r2SCAN predicts that LiMgPdSn-type MnCoNiAl has a volume of the conventional unit cell (Z = 4) of 188.2 Å³.
optB88-vdW gives ordered Zr0.25Ti0.75N (space group C2/m) a conventional cell volume (16 atoms) of 164.3 Å³.
PBEsol predicts that Ti2V3W (space group R-3m) has a cell volume V (hexagonal axes) of 269.7 Å³ and a number of atoms in the cell of 18.
HSE06 predicts that InBiTe2 (space group R-3m) has a unit cell volume (hexagonal axes, Z = 3) of 403.3 Å³ and a volume per atom of 33.61 Å³.
SevenNet-0+D3(BJ) (machine-learned potential) gives HfPtS4 (space group P2/m) a cell volume of 112.9 Å³ and a number of atoms in the cell of 6.
r2SCAN predicts that Pb3Sn2Se3S2 (space group Cm) has a cell volume (20 atoms) of 558.8 Å³ and a volume per atom of 27.94 Å³.
BEEF-vdW predicts that Sc6Ge2N (space group Fm-3m) has a unit cell volume (36 atoms) of 668.4 Å³.
PBEsol predicts that Rb2NiH4 (space group I4/mmm) has a unit cell volume (Z = 2) of 269.3 Å³.
optB88-vdW predicts that K2Mg(CO3)2 (space group R-3m) has a volume of the unit cell (hexagonal axes) of 396.7 Å³ and a number of atoms in the cell of 33.
r2SCAN predicts that ThCoRuB2 (space group C2/c) has a cell volume (Z = 4) of 273.8 Å³.
PBE gives Ba2Pb2Hf2ZrTiO12 (space group Fmmm) a unit cell volume of 1139 Å³ and a number of formula units Z of 4.
LDA predicts that KRb3I4 (space group Cmmm) has a volume of the conventional unit cell of 697.6 Å³ and a number of atoms in the cell of 16.
PBEsol predicts that Ga2NAs (space group P3m1) has a volume of the conventional unit cell (Z = 1) of 66.55 Å³ and a volume per atom of 16.64 Å³.
r2SCAN+rVV10 gives ScOI (space group R-3m) a unit cell volume (hexagonal axes) of 366.3 Å³ and a number of atoms in the cell of 18.
r2SCAN predicts that MnCo3Ga2 (space group P-3m1) has a conventional cell volume (12 atoms) of 139.3 Å³ and a volume per atom of 11.61 Å³.
vdW-DF3-opt1 predicts that MoP2 (space group Cmc21) has a unit-cell volume of 176.3 Å³ and a number of formula units Z of 4.
r2SCAN predicts that half-Heusler HfPdSn has a conventional cell volume (12 atoms) of 252.8 Å³.
HSE06 gives Na3HClF (space group C2/m) a cell volume of 403.1 Å³ and a number of formula units Z of 4.
r2SCAN gives CaLaMg (space group I4mm) a unit cell volume (Z = 2) of 208.3 Å³ and a volume per atom of 34.72 Å³.
PET-OMat-S (machine-learned potential) gives Sr2ZnNAs (space group P21/m) a unit-cell volume of 231.9 Å³, a number of formula units Z of 2 and a volume per atom of 23.19 Å³.
r2SCAN predicts that CaAg5In (space group I-4m2) has a cell volume (Z = 2) of 282.6 Å³.
HSE06 gives TiSi2S6 (space group P-31m) a conventional cell volume (9 atoms) of 153.5 Å³.
r2SCAN predicts that NaNbO3 (space group Pm-3m) has a conventional cell volume (5 atoms) of 61.46 Å³.
HSE06 gives ZrTe3O8 (space group Ia-3) a unit-cell volume (96 atoms) of 1509 Å³ and a volume per atom of 15.72 Å³.